Calculated properties

| Crystal | Space group | Method | Result |
|---|---|---|---|
| Ni6ZnPb | P-6m2 | MACE-MPA-0 (machine-learned potential) | cell volume V (Z = 1) 101.5 Å³ |
| vanadium aluminum carbide MAX phase | - | r²SCAN | cell volume V 94.56 Å³; number of formula units Z 2 |
| α-sodium disulfide | - | PET-OMat-S (machine-learned potential) | cell volume V (12 atoms) 275.2 Å³ |
| ordered InAs<sub>0.25</sub>P<sub>0.75</sub> | I-42m | r2SCANh | cell volume V (16 atoms) 419.2 Å³; volume per atom 26.20 Å³ |